[r²SCAN] SrLa4O6 (space group C2/m): unit cell volume = 404.1 Å³, number of formula units Z = 2, volume per atom = 18.37 Å³
[WC] RbBiS2 (space group R3m): unit cell volume (hexagonal axes, Z = 3) = 337.8 Å³